With r²SCAN, we obtain for 4H-SiC grown at T = 1800 °C with anion share 1 and doped with Al to 10^19.5 cm^-3 a log10 of the p-type carrier density in 1/cm³ of 18.75, an acceptor ionization energy of 0.160 eV, a common logarithm of the compensating charge per cubic centimetre of 13.63 and a solute supersaturation Δμ of -0.659 eV.